First-principles data

Within HSE06, AuBi (P63/mmc, No. 194) is found to have a calculated energy band gap of 0.00 eV. Measurements on La2S3 (phase not stated) find a band gap of 2.7 eV. Within GW (G0W0@r2SCAN), alpha-La2S3 is found to have a calculated energy band gap of 2.06 eV. Zr2Pd2Al (C2/c, No. 15) was studied in r2SCAN, where its calculated energy band gap equals 0.00 eV. When Sc2O3 (cubic, Ia-3) is measured, the band gap is 6.0 eV. Sc2O3 (C2/m, No. 12) was studied in PBEsol, where its calculated energy band gap equals 3.81 eV. VNi14Rh (Amm2) was studied in r2SCAN, where its calculated energy band gap equals 0.00 eV. Within HSE06, Ba2Cu2Te2S (C2/m) is found to have a calculated energy band gap of 1.65 eV. Mn2V3O8 (C2/m) was studied in HSE06, where its calculated energy band gap equals 1.97 eV. Na2ZrGe2O7 (P-1, No. 2) was studied in r2SCAN, where its calculated energy band gap equals 4.55 eV.